Calculated properties

Sr2ZrSnO6 (P4/mmm, No. 123) was studied in MACE-MPA-0 (machine-learned potential), where its unit-cell volume (10 atoms) equals 143.1 Å³ and its volume per atom equals 14.31 Å³. C18H10Cl2O2S2 (P-1) was studied in PET-OMAD-S+D3(BJ) (machine-learned potential), where its unit-cell volume equals 360.0 Å³ and its number of formula units Z equals 1. Within DFT-r2SCAN, RbLi6OsO6 (R-3m, No. 166) is found to have a unit-cell volume (hexagonal axes, Z = 3) of 418.3 Å³. Ca2Rh3Au (R-3m, No. 166) was studied in DFT-r2SCAN, where its unit-cell volume (hexagonal axes) equals 330.3 Å³ and its number of formula units Z equals 3. Within PET-OMat-S (machine-learned potential), VMoRu (P4/nmm, No. 129) is found to have a unit-cell volume of 86.65 Å³ and a number of atoms in the cell of 6. Within SevenNet-0 (machine-learned potential), In3AlN4 (P3m1) is found to have a unit-cell volume of 117.2 Å³ and a number of formula units Z of 1. Within DFT-r2SCAN, LiPr2Ir2 (Immm, No. 71) is found to have a unit-cell volume (10 atoms) of 215.4 Å³. ordered Sn2HgSeS0.5Te1.5 (Pm, No. 6) was studied in DFT-HSE06, where its unit-cell volume equals 367.4 Å³ and its number of atoms in the cell equals 12. Within DFT-PBE, HgSe2 (Pa-3) is found to have a unit-cell volume of 323.6 Å³ and a number of atoms in the cell of 12. Mg3Hg2 (P4/mbm, No. 127) was studied in DFT-PBE, where its unit-cell volume equals 225.1 Å³, its number of formula units Z equals 2 and its volume per atom equals 22.51 Å³. Within DFT-r2SCAN, Y3Hf4N8 (C2/m, No. 12) is found to have a unit-cell volume (Z = 2) of 407.4 Å³. V6InSb (Pm-3) was studied in HSEsol+SOC, where its unit-cell volume (8 atoms) equals 114.7 Å³. Within DFT-HSE06, Y2Cu4Sb5 (I4/mmm, No. 139) is found to have a unit-cell volume of 474.6 Å³, a number of atoms in the cell of 22 and a volume per atom of 21.57 Å³. tetragonal CaMnO3 was studied in DFT-PBEsol, where its unit-cell volume equals 202.4 Å³ and its number of atoms in the cell equals 20. Within DFT-PBE, Ho2Cr15Ga2B3 (R-3m, No. 166) is found to have a unit-cell volume (hexagonal axes, Z = 3) of 850.7 Å³ and a volume per atom of 12.89 Å³. Na2CuO2 (Immm) was studied in r2SCAN+U, where its unit-cell volume equals 129.7 Å³ and its number of formula units Z equals 2.